DFT results

At the r2SCAN+U level, Tl2Np3TeO12 (space group P-1, triclinic) shows an opposite-spin valence band edge below the VBM of 0.89 eV and a spin splitting between the conduction band edges of 0.14 eV.
According to r2SCAN+rVV10, C2H7GdO8S (space group P-1, triclinic) has an opposite-spin valence band edge below the VBM of 0.03 eV and a spin splitting between the conduction band edges of 0.68 eV.
At the r2SCAN+U level, V4O3F9 (space group P1, triclinic) shows an opposite-spin valence band edge below the VBM of 2.47 eV and a spin splitting between the conduction band edges of 0.75 eV.
According to r2SCAN+rVV10, RbPuSiS4 (space group P-1, triclinic) has an opposite-spin valence band edge below the VBM of 1.08 eV and a spin splitting between the conduction band edges of 1.60 eV.
According to r2SCAN+U, SrFe3Cr9O19 (space group P63/mmc, hexagonal) has an opposite-spin valence band edge below the VBM of 1.36 eV and a spin splitting between the conduction band edges of 1.69 eV.
According to r2SCAN+U, Li2Mn2OF6 (space group P-1) has an opposite-spin valence band edge below the VBM of 1.61 eV and a spin splitting between the conduction band edges of 2.05 eV.
At the r2SCAN+U level, KCaUBr6 (space group P-31c, trigonal) shows an opposite-spin valence band edge below the VBM of 2.47 eV and a spin splitting between the conduction band edges of 0.53 eV.
At the r2SCAN+U level, LiMn2SbO6 (space group R3, rhombohedral) shows an opposite-spin valence band edge below the VBM of 1.90 eV and a spin splitting between the conduction band edges of 1.01 eV.
According to r2SCAN+U, Na5CoF8 (space group Cmmm) has an opposite-spin valence band edge below the VBM of 0.06 eV and a spin splitting between the conduction band edges of 4.16 eV.
According to r2SCAN+U, CaCuMgF6 (space group C2/c) has an opposite-spin valence band edge below the VBM of 0.55 eV and a spin splitting between the conduction band edges of 2.98 eV.
At the DFT-r2SCAN level, InV4Se8 (space group F-43m, cubic) shows an opposite-spin valence band edge below the VBM of 0.51 eV and a spin splitting between the conduction band edges of 0.09 eV.
According to r2SCAN+U, Ba2CuMo2F14 (space group C2/c, monoclinic) has an opposite-spin valence band edge below the VBM of 0.61 eV and a spin splitting between the conduction band edges of 1.32 eV.
According to r2SCAN+rVV10, C28H32Br2CuN8O2 (space group P-1) has an opposite-spin valence band edge below the VBM of 0.00 eV and a spin splitting between the conduction band edges of 1.75 eV.
According to DFT-r2SCAN, Mg2Mn3VS8 (space group C2/m, monoclinic) has an opposite-spin valence band edge below the VBM of 0.28 eV and a spin splitting between the conduction band edges of 0.21 eV.